First-principles data

| compound | space group | observed | theory | result |
|---|---|---|---|---|
| Ti6IrGe | F4_132 | - | r2SCAN | theoretical density 7.24 g cm⁻³; E_compound − E_competing phases -18 meV atom⁻¹; cohesive energy 5.46 eV/atom; density of states at the Fermi level 0.90 per eV per atom |
| lithium borofluoride | P3_121 | density = 1.967 g/cm³ | r2SCAN | theoretical density 2.13 g cm⁻³; E_compound − E_competing phases 5 meV atom⁻¹; cohesive energy 5.05 eV/atom |
| ZrFeSi3 | Cmmm | - | PBE | theoretical density 5.02 g cm⁻³; E_compound − E_competing phases 109 meV atom⁻¹; cohesive energy 5.49 eV/atom; density of states at the Fermi level 0.60 per eV per atom |
| hexagonal FeInO3 | P6_3/mmc | - | PBE | theoretical density 6.02 g cm⁻³; E_compound − E_competing phases 15 meV atom⁻¹; cohesive energy 4.72 eV/atom |